Calculated properties

KHf2TiN4 (space group Pm) by PBEsol -> unit cell volume (16 atoms) 198.1 Å³, volume per atom 12.38 Å³
tetragonal Pd5SnSe2 (space group I4/mmm) by r2SCAN+D3(BJ) -> unit cell volume 287.3 Å³, number of formula units Z 2
hexagonal AuHg (space group P63/mmc) by LDA -> unit cell volume 85.36 Å³, number of formula units Z 2
orthorhombic P (space group Cmce) by LDA -> unit cell volume 138.5 Å³, number of atoms in the cell 8
hexagonal V9Re4As (space group P63/mmc) by PBE -> unit cell volume (Z = 2) 416.9 Å³
tetragonal Hf4CoBi2 (space group I4/mcm) by PET-OMat-S (machine-learned potential) -> unit cell volume 637.6 Å³, number of atoms in the cell 28
orthorhombic Ti3MoRu4 (space group Pmmm) by HSE06 -> unit cell volume 114.4 Å³, number of formula units Z 1
tetragonal HfNb2WN2 (space group P4mm) by PW91 -> unit cell volume 81.03 Å³, number of atoms in the cell 6
monoclinic Cd2Mg2HgZnS6 (space group Cm) by r2SCAN -> unit cell volume 564.4 Å³, number of formula units Z 2
monoclinic MgCd2HgS2Se2 (space group Pm) by r2SCAN+D4 -> unit cell volume 209.8 Å³, number of atoms in the cell 8
CsK2Au3Bi2 (space group R-3m) by PET-OMAD-S (machine-learned potential) -> unit cell volume (hexagonal axes) 755.2 Å³, number of atoms in the cell 24
tetragonal Sc2AgCu2 (space group I4/mmm) by HISS -> unit cell volume 172.8 Å³, number of formula units Z 2
NaAuI6 (space group P-1) by PET-OMAD-S (machine-learned potential) -> unit cell volume 328.8 Å³, number of formula units Z 1
monoclinic NiPd5C2 (space group C2) by PET-OMat-S (machine-learned potential) -> unit cell volume 205.7 Å³, number of atoms in the cell 16
CuPt-ordered Ga2SbAs (space group R3m) by r2SCAN -> unit cell volume (hexagonal axes) 310.0 Å³, number of formula units Z 3
hexagonal SnCdTe2 (space group P-6m2) by PBE+D3(BJ) -> unit cell volume 298.0 Å³, number of atoms in the cell 8
tetragonal Ba4MgZn3Ge4 (space group I-42m) by PBEsol -> unit cell volume 621.1 Å³, number of formula units Z 2
LiNbO3-type LiTaO3 by r2SCAN -> unit cell volume (hexagonal axes) 315.3 Å³, number of formula units Z 6, volume per atom 10.51 Å³
trigonal SiGe (space group P3m1) by LDA -> unit cell volume (8 atoms) 168.6 Å³
orthorhombic Sr4Ni6MoO16 (space group Fmm2) by PBE+U -> unit cell volume 1884 Å³, number of formula units Z 4
trigonal CdHgSeTe (space group P3m1) by PBE+D3(BJ) -> unit cell volume 128.8 Å³, number of formula units Z 1
trigonal NaBaLaCl6 (space group P3) by r2SCAN -> unit cell volume 235.5 Å³, number of atoms in the cell 9, volume per atom 26.17 Å³
rhombohedral NiMnO3 (space group R3c) by HSE06 -> unit cell volume (hexagonal axes, Z = 6) 278.1 Å³, volume per atom 9.270 Å³
monoclinic FrBrCl (space group C2/m) by PBEsol -> unit cell volume 501.3 Å³, number of atoms in the cell 12